| Compound | Space group | Theory | Remark | Net magnetic moment [μB per atom] |
|---|---|---|---|---|
| Li6Ni13Si6O32 | C2/m | r²SCAN | the magnetic order is undecided | 0.32 |
| PtRhF8 | C2 | r²SCAN | the magnetic order is undecided | 0.00 |
| rhodium iridium phosphide (Rh4Ir3P4) | P-6m2 | r²SCAN | - | 0.00 |
| sodium tin fluoride (NaSn2F5) | Ccce | r²SCAN+rVV10 | - | 0.00 |
| cesium lithium tungstate | P63 | GGA-PBE | - | 0.00 |
| Sc2ON | Fd-3m | r²SCAN | - | 0.00 |
| intermetallic LiRhPd2Bi2 | P-3m1 | GGA-PBE | - | 0.00 |
| Li3SbO4 | Cmmm | r²SCAN | - | 0.00 |
| cesium silver chromium iodide (Cs2AgCrI6) | R-3m | r²SCAN+rVV10 | - | 0.00 |
| cesium manganese sulfide (Cs2MnS2) | Ibam | GGA-PBE | - | 0.00 |
| zircon-type samarium arsenate | - | r²SCAN | 4f moments left out | 0.00 |
| rubidium gallium tin oxide (RbGaSn2O6) | C2/m | r²SCAN+rVV10 | - | 0.00 |
| BaAuSi | P63/mmc | r²SCAN | - | 0.00 |
| Na2Ba2Po2O | I4/mmm | r²SCAN+rVV10 | - | 0.00 |
| hafnium tin oxide (HfSnO4) | Cmmm | r²SCAN+rVV10 | - | 0.00 |
| matlockite (PbClF) | P4/nmm | GGA-PBEsol | - | 0.00 |
| manganese(II) fluoride | P-31m | GGA-PBE | - | 0.56 |
| Ti3C2P2 | P-3m1 | r²SCAN | - | 0.00 |
| cerium zirconium oxide (CeZr2O6) | Pmmn | r²SCAN+rVV10 | - | 0.00 |
| copper chromium diselenide | P63mc | r²SCAN | the magnetic order is undecided | 0.75 |
| BiScKr2F6 | Fm-3m | r²SCAN | - | 0.00 |
| barium bismuth scandium oxide (Ba2BiScO6) | Fm-3m | r²SCAN | - | 0.00 |
| FeHPO3 | Cmc21 | r²SCAN+U | - | 0.00 |
| thallium antimony sulfide | P2/c | r²SCAN+rVV10 | - | 0.00 |
| HoZnSiH | P4/nmm | r²SCAN | 4f moments left out | 0.00 |
| barium cadmium bismuth antimonide (Ba2Cd2BiSb3) | P-4m2 | r²SCAN+rVV10 | - | 0.00 |
| V2BO4 | Fd-3m | GGA-PBE | - | 0.00 |
| intermetallic RbIn4 | I4/mmm | r²SCAN | - | 0.00 |
| intermetallic FeCoAl | Cmmm | r²SCAN | - | 1.18 |
| silver chromium titanium sulfide (AgCrTiS4) | P2/m | r²SCAN | - | 0.00 |
| BaAlGeH | P3m1 | r²SCAN | - | 0.00 |
| Ca2NH | Fd-3m | r²SCAN | - | 0.00 |